DFT results

BaMgAl (I4/mmm) | optB88-vdW | unit cell volume 377.5 Å³ | number of formula units Z 4
CaRuBO₅ (C2/c) | r2SCAN meta-GGA | unit cell volume 332.2 Å³ | number of atoms in the cell 32
Al₅P₄Sb (I4̄) | r2SCAN meta-GGA | unit cell volume 441.2 Å³ | number of formula units Z 2 | volume per atom 22.06 Å³
CsKBa₄As₂Br₄ (Imm2) | DFT (PBE) | unit cell volume (24 atoms) 978.3 Å³
Ba₂Ag₂AsP (P6̄m2) | HSE06 hybrid DFT | unit cell volume 162.4 Å³ | number of formula units Z 1 | volume per atom 27.07 Å³
AlLaZnIn₂ (I4mm) | HSE06 hybrid DFT | unit cell volume 233.7 Å³ | number of atoms in the cell 10 | volume per atom 23.37 Å³
K₂LiRhCl₆ (P3̄m1) | r2SCAN+rVV10 | unit cell volume (10 atoms) 236.2 Å³
Fe₅Co₃ (C2/m) | MEAM (force field) | unit cell volume 184.1 Å³ | number of atoms in the cell 16
PbSi₂C₃ (Imm2) | PET-OMat-S (machine-learned potential) | unit cell volume (12 atoms) 152.5 Å³ | volume per atom 12.71 Å³
Ag2ZrCl6 (P-31c) | r2SCAN+rVV10 | unit cell volume (Z = 2) 440.5 Å³ | volume per atom 24.47 Å³
Li2LaBiTe4 (P2/m) | r2SCAN meta-GGA | unit cell volume (8 atoms) 248.2 Å³
Bi₄O₇ (P1̄) | r2SCAN+rVV10 | unit cell volume (Z = 2) 337.9 Å³ | volume per atom 15.36 Å³
CuGe₂SSe₂ (Imm2) | SOGGA11 | unit cell volume (Z = 2) 218.2 Å³
Ni₂Ag₃ (R3̄m) | HSE12s (remark: doubtful) | unit cell volume (hexagonal axes) 239.3 Å³ | number of atoms in the cell 15
KBr (potassium bromide) (Pm3̄m) | DFT (PBEsol) | unit cell volume 60.81 Å³ | number of formula units Z 1
NaLiTaNbO₆ (R3) | SevenNet-0 (machine-learned potential) | unit cell volume (hexagonal axes) 354.4 Å³ | number of atoms in the cell 30
Na₃Sr₂CaAsSb₂ (Amm2) | HSE06 hybrid DFT | unit cell volume (18 atoms) 529.9 Å³
Pb₄Rh₆O₁₉ (I23) | r2SCAN meta-GGA | unit cell volume (58 atoms) 745.9 Å³
BaSr₂CaPd (P4/mmm) | r2SCAN meta-GGA | unit cell volume (5 atoms) 219.4 Å³
Mg2FeWO6 (P1) | r2SCAN+U | unit cell volume (Z = 2) 212.8 Å³
TaN (tantalum(III) nitride) (P6₃/mmc) | DFT (PBE) | unit cell volume 43.57 Å³ | number of formula units Z 2
LiLaTe2 (R-3m) | r2SCAN+rVV10 | unit cell volume (hexagonal axes, Z = 3) 377.9 Å³
B2 VMn | DFT-LDA | unit cell volume 22.20 Å³ | number of atoms in the cell 2
GaAl₃N₄ (P4̄3m) | DFT (PBEsol) | unit cell volume 85.71 Å³ | number of atoms in the cell 8 | volume per atom 10.71 Å³